With PBEsol, we obtain for trigonal CdZn$_2$SeTe$_2$ (space group P3m1) a volume per atom of 28 Å³/atom.